First-principles data

Task: estimate the r2SCAN + spin-orbit coupling result for SrSnGe2S6 (space group C2/c).
Answer: spin-orbit-induced spin splitting in the valence band 0.00 meV, α (VB spin splitting) 0.00 eV Å, CB spin splitting 0.00 meV and CB spin-splitting coefficient α 0.00 eV Å